We ran r2SCAN+rVV10 on NiOBr (Pmmn) and found that its volume of the conventional unit cell is 95.92 Å³ and its number of atoms in the cell is 6.
When Sr2NbZrO6 (P4/mmm) is calculated with MACE-MPA-0 (machine-learned potential), the unit cell volume is 141.9 Å³ and the number of atoms in the cell is 10.
When Ba3BiO (R-3m) is calculated with r2SCAN meta-GGA, the volume of the conventional unit cell (hexagonal axes, Z = 3) is 483.9 Å³.
We ran r2SCAN meta-GGA on Na2Zn6O7 (C2/m) and found that its unit cell volume is 366.6 Å³, its number of formula units Z is 2 and its volume per atom is 12.22 Å³.